r2SCAN gives the Mössbauer signal from 237Np nuclei in orthorhombic KPtNpS$_{3}$ [#63] a Np Mössbauer shift δ (w.r.t. NpAl$_{2}$) of 3 mm/s.
r2SCAN+rVV10 gives the Mössbauer signal from 237Np nuclei in trigonal Li$_{2}$Pb$_{2}$NpO$_{6}$ [#147] a Np Mössbauer shift δ (w.r.t. NpAl$_{2}$) of -63 mm/s.